Task: estimate the evGW0 from r²SCAN result for chalcopyrite beryllium silicon nitride.
Answer: smallest direct gap from eigenvalue self-consistent GW0 5.89 eV

Q: What does evGW0 from r²SCAN give for PbSn4Te5 (space group I4/mmm)?
A: The smallest direct gap from eigenvalue self-consistent GW0 is 0.43 eV.